{"compound": "Br6 Cs1 I2 Tl1", "space_group": "P-1, #2", "method": "r2SCAN+rVV10", "energy above hull [meV/atom]": 45, "cohesive energy [eV/atom]": 2.15, "density [g/cm³]": 4.57, "formation energy with spin-orbit coupling [eV/atom]": -0.655}
{"compound": "TlZn3GaO6", "space_group": "R3m", "method": "DFT (r2SCAN)", "energy above hull [meV/atom]": 28, "cohesive energy [eV/atom]": 3.93, "density [g/cm³]": 7.05, "formation energy with spin-orbit coupling [eV/atom]": -1.525}
{"compound": "F6 K2 Sn1 Zn1", "space_group": "R-3, #148", "method": "DFT (r2SCAN)", "energy above hull [meV/atom]": 99, "cohesive energy [eV/atom]": 3.85, "density [g/cm³]": 3.91, "formation energy with spin-orbit coupling [eV/atom]": -2.671}
{"compound": "C16H20Cl2CuN4O10", "space_group": "P-1", "method": "r2SCAN+rVV10", "energy above hull [meV/atom]": 500, "cohesive energy [eV/atom]": 4.44, "density [g/cm³]": 1.90}